Computed values

crystal & symmetry & system & theory & remark & result \\
\hline
La3UO6Cl3 & P63/m & - & r2SCAN & without LO-TO splitting & highest zone-center phonon 703 cm-1 \\
KPbPtBr6 & P1, #1 & - & r²SCAN+rVV10 & - & energy above hull 69 meV/atom; cohesive energy 3.02 eV/atom; density 5.69 g/cm³; formation energy with spin-orbit coupling -0.874 eV/atom \\
C2H8Cl2CuN4 & C2/c, #15 & (001) surface plane, outermost layer NCl, subsurface Cu, from the bulk band edges & r²SCAN+rVV10 & - & surface ionization energy 6.4 eV \\
Ti5AlSn3 & P63/mcm, #193 & - & r2SCAN & - & formation energy -0.4 eV/atom \\